Calculated properties

With r²SCAN+rVV10 with dielectric-dependent hybrid r²SCAN band edges, we obtain for F-43m BeTe(110) on I-42d CuAlSe2(110) (remark: this method missed its lab check) a conduction offset (film less substrate) of 0.62 eV.